r2SCAN meta-GGA gives Mg7Sr6H26 [No. 12] a minimum Mg–H interatomic distance of 1.87 Å and a minimum Sr–H interatomic distance of 2.43 Å.
r2SCAN meta-GGA predicts that ReLiO3 [No. 161] has a minimum Re–O interatomic distance of 1.93 Å and a minimum Li–O interatomic distance of 2.00 Å.